crystal	symmetry	method	result
alpha-divanadium pentoxide	Pmmn	PBE+U	volume of the conventional unit cell (14 atoms) 202.4 Å³; volume per atom 14.46 Å³
NiPd2O3	Pmm2	r2SCAN+U	volume of the conventional unit cell (48 atoms) 554.4 Å³
hcp Al	P63/mmc	LDA	volume of the unit cell 31.91 Å³; number of atoms in the cell 2
NbMoAl6	P4/mmm	optB88-vdW	volume of the unit cell 124.8 Å³; number of atoms in the cell 8
SrCuBi2	I4/mmm	r2SCAN+rVV10	unit cell volume 441.6 Å³; number of atoms in the cell 16; volume per atom 27.60 Å³
CaAl3	P6_3/mmc	r²SCAN	unit cell volume 486.0 Å³; number of formula units Z 6
CdMn3Ti2O8	C222_1	r2SCAN+U	volume of the unit cell 674.2 Å³; number of atoms in the cell 56
Ba2MnPd2	P-3m1	r2SCAN+rVV10	volume of the unit cell 162.3 Å³; number of formula units Z 1
NbSTe	R3m	r²SCAN	unit cell volume (hexagonal axes) 217.8 Å³; number of formula units Z 3
LiP3H2	Pna2_1	r²SCAN	cell volume V (Z = 4) 403.9 Å³
Ca3NBr3	P2_1/m	r2SCAN+rVV10	unit cell volume 339.9 Å³; number of formula units Z 2
rhombohedral K2Sn2O3	R-3m	MACE-MPA-0+D3(BJ) (machine-learned potential)	volume of the unit cell (hexagonal axes, 21 atoms) 459.4 Å³
Si3C2	Cm	HSE06	cell volume (20 atoms) 234.4 Å³; volume per atom 11.72 Å³
Ag2GaAl6	C2/m	r²SCAN	conventional cell volume 297.8 Å³; number of formula units Z 2
SrPdZn3	I4mm	r²SCAN	unit cell volume 200.1 Å³; number of atoms in the cell 10
Ca2Pd4Ga3Si	P-4m2	r²SCAN	volume of the conventional unit cell (Z = 1) 184.4 Å³
pyrite-type CdSe2	-	LDA	volume of the unit cell 282.8 Å³; number of formula units Z 4; volume per atom 23.56 Å³
sphalerite (zinc monosulfide)	-	PBEsol	cell volume (8 atoms) 153.8 Å³
NiNbVO6	P1	PBEsol	cell volume V (Z = 1) 101.0 Å³; volume per atom 11.22 Å³
CaAl2Si2	P-3m1	PBE	unit cell volume 106.2 Å³; number of formula units Z 1
D022 vanadium trialuminide	I4/mmm	PBEsol	conventional cell volume (Z = 2) 115.3 Å³; volume per atom 14.42 Å³
GaAl3O6	R3	PBEsol	volume of the unit cell (hexagonal axes) 265.8 Å³; number of formula units Z 3
BaSm2Se3	P-3m1	PET-OMat-S (machine-learned potential)	cell volume 172.7 Å³; number of formula units Z 1; volume per atom 28.78 Å³
ScAlN2	P-4m2	PBE	unit-cell volume 50.35 Å³; number of formula units Z 1; volume per atom 12.59 Å³